Compound & Symmetry & Method & Result \\
\hline
Sr4Pt4Si & P42/n & r²SCAN & formation energy from the elements -0.90 eV per atom \\
orthorhombic F8NpSrTl2 & Pmmm, no. 47 & r²SCAN & b-axis hole effective mass 3.6 m_0; hole effective mass along the a axis 4.6 m_0 \\
trigonal Hf10Si7 & P-31m, no. 162 & r²SCAN & formation energy from the elements -0.76 eV per atom \\
monoclinic BaIO4Os & C2/m, no. 12 & r2SCAN+rVV10 & theoretical E_gap 0.51 eV \\